DFT results

r²SCAN with HSE06 band edges predicts that H_{i} in orthorhombic zinc diselenite (ZnSe2O5) [Pbcn, #60] (in equilibrium with the phases into which the crystal would decompose) has a formation energy with Fermi level at valence band top (charge +1) of -0.98 eV, a formation energy with Fermi level at valence band top (charge 0) of 1.88 eV and a formation energy with Fermi level at valence band top (charge -1) of 4.38 eV.